{"formula": "LaCu4Ga", "sg": "Cmmm, No. 65", "xc": "r²SCAN", "interband ε2 (0.5 eV)": 91, "interband ε2 (0.75 eV)": 59, "interband ε2 (1 eV)": 44, "interband ε2 (1.25 eV)": 28, "interband ε2 (1.5 eV)": 21, "interband ε2 (2 eV)": 9.0}
{"formula": "TiRh2Zn", "sg": "P4/mmm, No. 123", "xc": "r²SCAN", "interband ε2 (3 eV)": 24, "interband ε2 (5 eV)": 12}
{"formula": "IrPtGa2", "sg": "P4/mmm", "xc": "r²SCAN", "interband ε2 (0.5 eV)": 29, "interband ε2 (0.75 eV)": 23, "interband ε2 (1 eV)": 18, "interband ε2 (1.25 eV)": 19, "interband ε2 (1.5 eV)": 18, "interband ε2 (2 eV)": 14}
{"formula": "Y2Ni5C3", "sg": "P4/mbm", "xc": "r²SCAN", "interband ε2 (0.5 eV)": 57, "interband ε2 (0.75 eV)": 39, "interband ε2 (1 eV)": 26, "interband ε2 (1.25 eV)": 27, "interband ε2 (1.5 eV)": 25, "interband ε2 (2 eV)": 13}
{"formula": "HfTaB4", "sg": "P6/mmm, No. 191", "xc": "r²SCAN", "interband ε2 (0.5 eV)": 25, "interband ε2 (0.75 eV)": 26, "interband ε2 (1 eV)": 34, "interband ε2 (1.25 eV)": 22, "interband ε2 (1.5 eV)": 18, "interband ε2 (2 eV)": 15}
{"formula": "Cu2Au7Ga2", "sg": "C2/m, No. 12", "xc": "r²SCAN", "interband ε2 (3 eV)": 8.7, "interband ε2 (5 eV)": 5.6}
{"formula": "Zr3MoRh2", "sg": "P4/mmm", "xc": "r²SCAN", "interband ε2 (3 eV)": 15, "interband ε2 (5 eV)": 14}
{"formula": "Ca2Ir3PdSi4", "sg": "P-4m2, No. 115", "xc": "r²SCAN", "interband ε2 (0.5 eV)": 68, "interband ε2 (0.75 eV)": 60, "interband ε2 (1 eV)": 49, "interband ε2 (1.25 eV)": 41, "interband ε2 (1.5 eV)": 27, "interband ε2 (2 eV)": 13}
{"formula": "CaYCu4Si4", "sg": "P4/mmm, No. 123", "xc": "r²SCAN", "interband ε2 (3 eV)": 12, "interband ε2 (5 eV)": 8.1}
{"formula": "Zr3Al2", "sg": "P42/mnm, No. 136", "xc": "r²SCAN", "interband ε2 (3 eV)": 14, "interband ε2 (5 eV)": 8.5}
{"formula": "Sc2Co3Si", "sg": "R-3m, No. 166", "xc": "r²SCAN", "interband ε2 (3 eV)": 12, "interband ε2 (5 eV)": 8.1}
{"formula": "Hf2Pd3In", "sg": "Cmmm, No. 65", "xc": "r²SCAN", "interband ε2 (3 eV)": 9.5, "interband ε2 (5 eV)": 13}
{"formula": "Ag3Zn2Al2", "sg": "P-1, No. 2", "xc": "r²SCAN", "interband ε2 (3 eV)": 9.4, "interband ε2 (5 eV)": 3.3}
{"formula": "Y4MgIn3", "sg": "I4/mmm, No. 139", "xc": "r²SCAN", "interband ε2 (3 eV)": 12, "interband ε2 (5 eV)": 5.1}
{"formula": "Cu3GeO4", "sg": "I-42m, No. 121", "xc": "r2SCAN+U", "interband ε2 (3 eV)": 0.96, "interband ε2 (5 eV)": 2.1}